DFT results

Li2In2SiS6 (Cc) by r²SCAN → one-dimensional root-mean-square displacement of lithium at 0 K 10.3 pm, one-dimensional root-mean-square displacement of lithium at 300 K 17.0 pm, one-dimensional root-mean-square displacement of silicon at 0 K 4.9 pm, one-dimensional root-mean-square displacement of silicon at 300 K 9.7 pm, one-dimensional root-mean-square displacement of sulfur at 0 K 5.7 pm, one-dimensional root-mean-square displacement of sulfur at 300 K 11.9 pm